Simulation summary

r²SCAN+rVV10 gives SiO₂(110) (I-42d) covered by Au₂O₃(100) a shortest film–substrate distance of 1.63 Å.

r²SCAN+rVV10 predicts that MgWO₄(010) covered by Nb(110) has a shortest film–substrate distance of 2.16 Å and a potential step due to the interface dipole of 1.10 eV.

r²SCAN+rVV10 predicts that Lu₂Sn₂O₇(110) covered by ZrSi(001) has a shortest film–substrate distance of 2.01 Å and a potential step due to the interface dipole of 0.61 eV.

r²SCAN+rVV10 predicts that Fd-3m PrMg2(100) on Fm-3m PbS(100) has a shortest film–substrate distance of 2.44 Å.

r²SCAN+rVV10 predicts that IrAs₃(100) covered by WC(10-10) has a shortest film–substrate distance of 1.94 Å and a potential step due to the interface dipole of 0.80 eV.

r²SCAN+rVV10 gives Fd-3m MgAl2O4(100) on Pmc21 InGaN2(100) [wurtzite (11-20)] a shortest film–substrate distance of 1.87 Å and a potential step due to the interface dipole of 0.179 eV.

r²SCAN+rVV10 gives Zn₂SnO₄(101) [spinel (111)] covered by Ti(10-11) a shortest film–substrate distance of 1.86 Å and a potential step due to the interface dipole of 0.78 eV.

r²SCAN+rVV10 gives Au₂O₃(110) covered by AlInAs₂(112) [zincblende (110)] a shortest film–substrate distance of 1.73 Å and a potential step due to the interface dipole of -1.04 eV.